formula & space group & functional & calculated E$_{gap}$ [eV] \\
\hline
CdCaGe$_{2}$N$_{4}$ & I$\bar{4}$, #82 & HSE06 hybrid DFT & 2.69 \\
Ta$_{2}$TiTe$_{6}$ & C2/m, #12 & r²SCAN+rVV10 & 0.00 \\